Computed values

| Compound | Space group | Case | observed | Functional | Remark | Result |
|---|---|---|---|---|---|---|
| LiF | Fm-3m | - | formation enthalpy = -616 kJ/mol (298.15 K) | r²SCAN | - | formation enthalpy -3.2 eV atom⁻¹ |
| Nb2CrTe4 | C2/m | - | - | r²SCAN | - | ρλ along the worst axis 142 ×10⁻¹⁶ Ω m² |
| Bi3Mg3La | P6_3/m | - | - | r2SCAN+rVV10 | - | magnitude of the Mg quadrupole coupling constant 4.95 MHz; max. NQR freq. (Mg) 1.41 MHz; electric field gradient Vzz at Bi 12.7 ×10²¹ V/m²; Bi quadrupolar asymmetry parameter ηQ 0.17; magnitude of the Bi quadrupole coupling constant 129 MHz; max. NQR freq. (Bi) 21.5 MHz |
| IrSbS | Pca2_1 | - | - | r²SCAN | - | high-frequency dielectric constant ε∞ 14.3; ionic permittivity 4.12; RI 3.78; optical anisotropy Δn 0.023; reflectivity below the band gap 0.339; αe 10.9 Å³ per formula unit |
| ZrBa2Li2S5 | C2/m | (001)-plane biaxial strain: +1% | - | PET-MAD-S 1.6 (machine-learned potential) | - | strain energy Es 1.360 meV atom⁻¹; average in-plane stress (tensile positive) 0.917 GPa |
| Ni2(O3)(SO4) | Pmn21 | - | - | r2SCAN+U and HSE06 | - | max. thickness-shear k² 27.4 %; largest effective transverse piezoelectric coefficient of a clamped film 1.00 C/m2; maximum energy harvesting figure of merit 12.0 GPa |
| rubidium thioarsenate | I-43m | - | - | r2SCAN+rVV10 | - | theoretical bandgap energy 2.5 eV |
| SrCuIn5 | P4mm | - | - | r²SCAN | - | net spin moment 0.0 μB/atom |
| BeZn3Te4 | I-42m | hydrogen at an interstitial site (H_{i}) | - | DD-RSH-CAM | - | trap level Et − Ev (1+/1−) 1.05 eV; trap depth Ec − Et (1+/1−) 2.10 eV |
| SrHfSi2O7 | P21/c | - | - | r²SCAN | - | dNN(Si–O) 1.60 Å; dNN(Hf–O) 1.99 Å; dNN(Sr–O) 2.55 Å |
| HgAl2TeSe3 | P1 | - | - | r2SCAN + spin-orbit coupling | - | spin-orbit-induced spin splitting in the valence band 4 meV; spin-splitting coefficient αVB 0.21 eV Å; spin splitting ΔCB 5 meV; linear spin-splitting coefficient of the conduction band 0.28 eV Å |
| a-HfTaOx (Hf:Ta = 70:30) | - | - | - | r2SCAN+rVV10 | a learned potential made the glass; this method failed its lab check; its conductivities tend to be low | κ at 300 K in the Allen-Feldman model 0.796 W/(m·K); thermal diffusivity κ/(ρc) at 300 K 0.326 mm²/s |
| SnCrNaSe4 | Pm | - | - | r2SCAN+rVV10 | - | electric field gradient Vzz at Na -0.44 ×10²¹ V/m²; Na quadrupolar asymmetry parameter ηQ 0.69; magnitude of the Na quadrupole coupling constant 1.11 MHz; max. NQR freq. (Na) 0.598 MHz; electric field gradient Vzz at Cr -0.69 ×10²¹ V/m²; Cr quadrupolar asymmetry parameter ηQ 0.55 |
| cubic RuSi (100)/tetragonal Ag2BaGeS4 (001) junction | - | - | - | r2SCAN+rVV10 | - | interface separation energy 1.36 J m-2; shortest film–substrate distance 2.33 Å; potential step due to the interface dipole 0.0141 eV |
| PbBa4Se5 | I4 | - | - | r2SCAN+rVV10 | - | formation enthalpy -2.0 eV atom⁻¹ |
| Bi2Te4O11 | P2_1/c | interstitial oxygen (O_{i}) | - | r2SCAN with HSE06 band edges | further charges may be stable | trap level Et − Ev (0/2−) 1.72 eV; trap depth Ec − Et (0/2−) 2.35 eV |